Calculated properties

Within HSE06+SOC, holes in Cu2BeGeS4 [I-42m] is found to have a Seebeck coefficient S at T = 300 K and doping concentration 1e+18 cm⁻³ of 536 μV/K, a Seebeck coefficient S at T = 300 K and doping concentration 1e+19 cm⁻³ of 339 μV/K, a Seebeck coefficient S at T = 300 K and doping concentration 1e+20 cm⁻³ of 156 μV/K and a Seebeck coefficient S at T = 300 K and doping concentration 1e+21 cm⁻³ of 49 μV/K.
When unstrained TiO2 (rutile, P42/mnm) is measured, the smallest direct gap is 3.2 eV. Within HSE06 hybrid DFT, rutile TiO2 [No. 136] (+3.6% shear strain between [110] and [001]) is found to have a calculated min. direct gap of 3.381 eV.
Within DFT (PBEsol), a (0001)-oriented surface of Ni6ZnGa8 [No. 148] (9.7 Å film) is found to have a surface energy of 1.6 J/m².
Within r2SCAN meta-GGA, Ba2Gd(CO3)2F3 [No. 60] is found to have a m*_DOS (electrons) of 41 m_e, a 300 K effective density of conduction-band states NC of 6.5e+21 per cm³, a gap to the next-higher conduction band in the same spin channel of 0.00 eV, an E_CBM(opposite spin) − E_CBM of 1.19 eV, an effective hole mass of 22 m_e and a m*_DOS,h of 16 m_e.
Within r2SCAN meta-GGA, Ag3VO4 [No. 198] is found to have a calculated lowest direct bandgap of 1.20 eV.
CHAgO2 [No. 56] was studied in r²SCAN+rVV10, where its principal EFG component Vzz at the C site equals 4.12 ×10²¹ V/m² and its asymmetry parameter of the electric field gradient at C equals 0.50.
Li2RaGeSe4 [No. 121] (-0.8% uniaxial strain along [100]) was studied in DFT (PBEsol), where its harmonic mean of the directional hole effective masses equals 0.758 m_e, its total energy per atom referenced to zero strain equals 0.242 meV per atom and its uniaxial stress σ (positive in tension) equals -0.354 GPa.
TiCrSb [Pnma] was studied in HSE06 hybrid DFT (remark: doubtful), where its calculated electronic band gap equals 0.0 eV.
Within r²SCAN+rVV10, La2Sc2CBi2 [I4/mmm] is found to have a R at λ = 450 nm of 40 %, a R at λ = 550 nm of 37 %, a R at λ = 633 nm of 34 % and a R at λ = 650 nm of 34 %.
Er6NiI10 [No. 2] was studied in r²SCAN+rVV10 shifted to the HSE06 gap (remark: 4f levels left out), where its calculated absorption threshold measured from the band-gap energy equals 0.16 eV, its direct-transition absorption onset at α = 10 × 10⁴ cm⁻¹ equals 1.37 eV, its α_dir(589 nm) equals 13 per μm and its theoretical maximum power conversion efficiency of a 0.5 μm thick solar cell from direct absorption equals 27.1 %.
A (10-11)-oriented surface of BaCa2Mg9 [No. 166] (top layer a half layer of Ca, then Mg) was studied in r2SCAN meta-GGA, where its surface energy averaged over both terminations equals 0.71 J/m² and its azimuthally averaged mean surface stress (tensile > 0) equals 0.3 N/m.
P-type conduction in pseudobrookite-type Al2TiO5 was studied in HSE06+SOC, where its maximum power factor per unit relaxation time (PF/τ) for Seebeck magnitudes ≥ 100 μV/K at 300 K equals 4.9 ×10¹⁰ W/(m K² s).
As measured, LaPO4 (monazite, P21/c) has a density of 5.08 g/cm³ (calculated from cell). LaPO4 [No. 180] was studied in r2SCAN meta-GGA, where its E_above_hull equals 36 meV per atom, its cohesive energy (E_coh) equals 6.38 eV per atom and its density equals 3.97 g/cm³.
Within r2SCAN meta-GGA, Ag2V3SbS6 [No. 38] is found to have a density of states at the Fermi level with spin-orbit coupling of 0.55 per eV per atom.
CsLuCdSe3 [Cmcm] was studied in HSEsol (remark: without LO-TO splitting), where its top zone-centre optical mode equals 219 cm^-1.
Electrons in Mg3HgS4 [P-43m] was studied in HSE06+SOC, where its Seebeck coefficient S at T = 300 K and doping concentration 1e+18 cm⁻³ equals -307 μV/K, its Seebeck coefficient S at T = 300 K and doping concentration 1e+19 cm⁻³ equals -131 μV/K and its Seebeck coefficient S at T = 300 K and doping concentration 1e+20 cm⁻³ equals -35 μV/K.